| compound | space group | theory | result |
|---|---|---|---|
| orthorhombic Ag2FeSiS4 | #42 | DFT-r2SCAN | G_H 19.93 GPa; VRH Young's modulus 54.44 GPa; maximum zone-centre vibrational frequency of the computational cell 497.2 cm⁻¹; maximum atom-resolved spin moment 3.369 Bohr magnetons; Voigt-Reuss-Hill Poisson ratio ν_VRH 0.366; longitudinal sound velocity v_l (polycrystalline) 4.689 km s⁻¹ |
| B2 PdAl | Pm-3m | PET-OMAD-S (machine-learned potential) | G_H 53.39 GPa; VRH Young's modulus 143.5 GPa; elastic stiffness coefficient c11 190.7 GPa; elastic stiffness coefficient c12 134.9 GPa; elastic stiffness coefficient c44 82.29 GPa; Voigt-Reuss-Hill Poisson ratio ν_VRH 0.344 |